rhombohedral InAl3P2As2 (R3m)
functional: PET-OMat-S+D3(BJ) (machine-learned potential)
cell volume per atom: 23 A^3/atom

monoclinic La2Te4O11 (C2/c), T = 300 K
functional: r2SCAN
upper cut-off frequency enclosing 50% of the integrated spectral thermal conductivity κ(ω): 37 1/cm
upper cut-off frequency enclosing 90% of the integrated spectral thermal conductivity κ(ω): 172 1/cm

Pb3MgBr8 (R-3m)
functional: r²SCAN+rVV10
calculated monolayer bandgap E_g: 3.34 eV
calculated lowest single-layer direct bandgap: 3.84 eV
calculated monolayer band gap with spin-orbit coupling: 2.84 eV

RbGeClF2 (P21/m)
functional: r²SCAN+rVV10
hole eff. mass (a direction): 0.40 m_0
hole effective mass along the b axis: 4.7 m_0

rhombohedral MgPt4Ga2Al (R-3m)
functional: r2SCAN
bare intraband plasma frequency ħω_p: 6.42 eV
minimum Drude plasma frequency over polarization directions: 5.20 eV
lowest plasmon frequency: 18.91 eV
plasmonic FOM (−Re ε/Im ε) at 633 nm: 0.63
solar energy absorption of an opaque layer: 31 %
visible light transmittance of a 10 nm film: 35 %

orthorhombic Cs2KLiSe2 (Ibam)
functional: r²SCAN with spin–orbit coupling
r²SCAN bandgap including SOC: 2.72 eV

hexagonal CmHTe (P-6m2)
functional: r2SCAN
E_f: -1.3 eV atom⁻¹

AlNb2N3 (P63/mmc)
functional: r2SCAN
E_f: -1.4 eV atom⁻¹